DFT results

* Li7CmO6 (P1, No. 1): r2SCAN CBM effective mass 5.90 m0